Computed values

r2SCAN+U run on tetragonal O4SrW finished: cell volume V (24 atoms) = 352.1 Å³, volume per atom = 14.67 Å³
rev-vdW-DF2 run on Pt5PdTe12 in C2/m finished: cell volume (Z = 2) = 936.9 Å³
r2SCAN meta-GGA run on gamma-NOTa finished: cell volume (24 atoms) = 324.4 Å³
WC run on K in Im-3m finished: cell volume (2 atoms) = 145.3 Å³, volume per atom = 72.64 Å³